| formula | space group | method | result |
|---|---|---|---|
| WCo | #166 | MACE-MPA-0 (machine-learned potential) | cell volume V (hexagonal axes, 6 atoms) 81.08 Å³ |
| Ge5SSe3Te | I4mm | r²SCAN | unit cell volume 468.5 Å³; number of atoms in the cell 20; volume per atom 23.42 Å³ |
| SbNi8CuSn2 | #156 | r2SCAN+rVV10 | unit cell volume (12 atoms) 151.3 Å³ |
| CSi2 | #156 | DFT-LDA | unit cell volume 150.5 Å³; number of formula units Z 4; volume per atom 12.54 Å³ |
| double perovskite Ba2CaWO6 | #225 | HSE | unit-cell volume 592.4 Å³; number of atoms in the cell 40 |
| ZnC4H4Se3S | #1 | GGA-PBEsol | unit cell volume (Z = 1) 230.7 Å³ |
| Co3Sb | #221 | vdW-DF-cx | unit-cell volume (4 atoms) 49.67 Å³ |
| Ta3NbO10 | #25 | r²SCAN | cell volume 174.4 Å³; number of formula units Z 1 |